Computed values

monoclinic ScB<sub>3</sub>N<sub>4</sub> in C2/m; r2SCAN+D3(BJ); unit cell volume 319.1 Å³; number of formula units Z 4; volume per atom 9.971 Å³
KNaAu2Se2 in Amm2; PBEsol; volume of the conventional unit cell 326.7 Å³; number of formula units Z 2
Ga5P4As in Cm; PBE; conventional cell volume 428.5 Å³; number of formula units Z 2
trigonal LiAlTe<sub>2</sub> in P-3m1; r2SCAN; cell volume V 97.04 Å³; number of atoms in the cell 4; volume per atom 24.26 Å³
orthorhombic Ti<sub>3</sub>Pt<sub>2</sub>PdZn<sub>2</sub>Al in Amm2; PBEsol; unit cell volume 265.1 Å³; number of atoms in the cell 18
orthorhombic Ce<sub>2</sub>FeGe<sub>4</sub> in Amm2; PBEsol; unit cell volume (14 atoms) 272.2 Å³
orthorhombic V<sub>4</sub>MoWNi<sub>2</sub> in Cmmm; PET-OMat-S (machine-learned potential); volume of the conventional unit cell 214.8 Å³; number of atoms in the cell 16
orthorhombic LaO<sub>2</sub> in Amm2; MS0; unit cell volume 185.7 Å³; number of formula units Z 4
trigonal Mo<sub>4</sub>Tc<sub>6</sub>O<sub>27</sub> in P-3m1; r2SCAN+U; unit cell volume (Z = 1) 698.9 Å³; volume per atom 18.89 Å³
trigonal BaGa<sub>2</sub>Ge<sub>2</sub> in P-3m1; r2SCAN; conventional cell volume (5 atoms) 124.4 Å³
L12 TiCo<sub>3</sub>; SevenNet-0 (machine-learned potential); unit cell volume 46.68 Å³; number of formula units Z 1
triclinic SnGe<sub>2</sub>SiC<sub>2</sub> in P1; PBEsol; cell volume V 191.7 Å³; number of formula units Z 2
cubic Cs<sub>3</sub>OI in Pm-3m; LDA; conventional cell volume (Z = 1) 180.1 Å³
monoclinic Na<sub>5</sub>NbO<sub>5</sub> in C2/c; r2SCAN; cell volume 610.7 Å³; number of atoms in the cell 44
cubic PdAl<sub>2</sub> in Fm-3m; PBE; unit-cell volume (Z = 4) 210.0 Å³
tetragonal NiO in P4<sub>2</sub>/mmc; r2SCAN; unit cell volume (Z = 2) 38.58 Å³; volume per atom 9.645 Å³